| Compound | Space group | Method | Result |
|---|---|---|---|
| ZrGeF6 | P2/c | r2SCAN+rVV10 shifted to the HSE06 gap | refractive index at long wavelengths 1.68; electronic permittivity 2.83; refractive index at 589 nm 1.71; birefringence at long wavelengths 0.053; birefringence at 589 nm 0.058; Abbe number 44 |
| CeAgRbCl6 | P-31c | r2SCAN+rVV10 shifted to the HSE06 gap | refractive index at long wavelengths 1.82; electronic permittivity 3.31; refractive index at 589 nm 2.23; birefringence at long wavelengths 0.116; birefringence at 589 nm 0.556; onset of direct absorption at 1 per μm 2.20 eV |